| crystal | symmetry | case | functional | remark | result |
|---|---|---|---|---|---|
| rhombohedral MgPbSe₂ | No. 166 | - | PBEsol | - | heat of formation -0.86 eV/atom |
| CaTaO3 | Cmcm | - | r2SCAN+rVV10 | - | magnetic moment 0.00 Bohr magnetons per atom |
| orthorhombic AuSbSe | No. 29 | - | r2SCAN+D4 | - | volume per atom 25.9 Å³ per atom |
| hexagonal Be₄CoMn | No. 186 | - | r2SCAN | - | modulus of rigidity 145.8 GPa; elastic modulus 332 GPa |
| In3AsTe2I2 | P3m1 | - | r2SCAN+rVV10, averaged at 300 K | - | average hole effective mass 1.90 m0 |
| tetragonal TiBeF₄ | No. 88 | - | r2SCAN+U | the magnetic order is undecided | magnetic moment 0.33 Bohr magnetons per atom |
| AlB2-type titanium diboride | No. 191 | -4.5% biaxial strain in the (0001) plane, other dimensions held | PBE | - | DOS near E_F (about ±0.2 eV) 0.112 states/eV per atom |
| TiFe5Si4 | C2/m | - | r2SCAN | - | volume per atom 10.6 Å³ per atom |